Task: estimate the r2SCAN+rVV10 result for Cu3Mg3MnO8 [C2/m].
Answer: unit cell volume 298.5 Å³, number of formula units Z 2 and volume per atom 9.950 Å³